First-principles data

| Compound | Symmetry | Method | Remark | Result | lab value |
|---|---|---|---|---|---|
| orthorhombic AuRhTi | No. 44 | r²SCAN | metallic, and in good metals electrons carry most of the heat | K/μ 3.43; speed of longitudinal sound waves 4.53 km s⁻¹; transverse sound velocity 2.08 km s⁻¹; average speed of sound 2.34 km s⁻¹; Debye temperature TD 278 K; minimum lattice contribution to the thermal conductivity 0.77 W/mK | - |
| triclinic C11H17N5O | No. 2 | r²SCAN+rVV10 | - | closest H–N contact distance 1.03 Å; closest C–H contact distance 1.09 Å; closest C–O contact distance 1.24 Å; dNN(N–N) 1.29 Å; closest C–N contact distance 1.32 Å | - |
| monoclinic Mn2Li2Cl7 | No. 12 | r²SCAN+U+rVV10 shifted to the HSE06 gap | - | direct-transition absorption onset at α = 10 × 10⁴ cm⁻¹ 1.13 eV | - |
| cubic Tm2O3 | No. 206 | r²SCAN | - | formation energy per atom -4.01 eV atom⁻¹ | formation enthalpy = -451.8 kcal/mol (298 K, combustion calorimetry) |
| triclinic Ni3Na2O5 | No. 2 | Boltzmann equation in r²SCAN+U | - | r2SCAN+U coherence fraction κC/(κP + κC) at 300 K 5.33 %; mean relative phonon linewidth at 300 K (r2SCAN+U) 1.3 % | - |
| triclinic C24H24MnN6O8S2 | No. 2 | r²SCAN+rVV10 | - | ∂Eg/∂p -158 meV/GPa; theoretical band gap volume deformation potential 3.12 eV; theoretical derivative of the smallest direct gap with respect to ln V 2.40 eV; logarithmic volume derivative of the magnetic moment -0.01; modulus of hydrostatic compression 19.8 GPa | - |
| monoclinic Pb3SbCl3 | No. 11 | r²SCAN+rVV10 | - | occupied Sb 5p band centre relative to the VBM -2.01 eV; chlorine 3p occupation number per atom 5.5; occupied Cl 3p band centre relative to the VBM -3.85 eV | - |
| monoclinic Bi2In3 | No. 15 | r²SCAN+rVV10 | - | bare conduction-electron plasma energy Ep 4.17 eV; lowest unscreened intraband plasma energy over electric-field directions 3.44 eV; lowest plasmon energy 11.93 eV; plasmonic figure of merit −ε′/ε″ at 633 nm 0.41; total solar absorptance of an opaque surface 31 %; luminous transmittance T_lum for a 10 nm thin film 14 % | - |